Simulation summary

MoTe<sub>6</sub>W<sub>2</sub> (space group P-6m2, hexagonal) / r2SCAN+rVV10 (remark: has imaginary modes) / lowest phonon frequency ω<sub>min</sub> (imaginary shown as negative) -7 cm⁻¹ / max. phonon frequency 293 cm⁻¹ / frequency of the uppermost LO branch as q → 0 293 cm⁻¹
IrO<sub>7</sub>Sm<sub>3</sub> (space group Pm, monoclinic) / r2SCAN (remark: has imaginary modes) / lowest phonon frequency ω<sub>min</sub> (imaginary shown as negative) -95 cm⁻¹ / max. phonon frequency 726 cm⁻¹ / frequency of the uppermost LO branch as q → 0 726 cm⁻¹
silver nitrate (space group R3m, rhombohedral) / r2SCAN (remark: has imaginary modes) / lowest phonon frequency ω<sub>min</sub> (imaginary shown as negative) -153 cm⁻¹ / max. phonon frequency 1430 cm⁻¹ / frequency of the uppermost LO branch as q → 0 1430 cm⁻¹
Bi2SnF8 (space group C2/m) / r2SCAN (remark: has imaginary modes) / lowest phonon frequency ω<sub>min</sub> (imaginary shown as negative) -114 cm⁻¹ / max. phonon frequency 459 cm⁻¹ / frequency of the uppermost LO branch as q → 0 428 cm⁻¹